crystal & space group & method & unit cell volume (12 atoms) [Å³] \\
\hline
MoVTe₄ & P3̄m1 & r2SCAN+rVV10 & 312.3 \\